DFT results

compound & symmetry & method & result \\
\hline
Ti5Mn4 & R-3 & r2SCAN meta-GGA & unit cell volume (hexagonal axes, Z = 6) 791.6 Å³; volume per atom 14.66 Å³ \\
Al2Cu2NdCa3O10 & P2_1 & r2SCAN meta-GGA & unit cell volume (Z = 2) 434.2 Å³; volume per atom 12.06 Å³ \\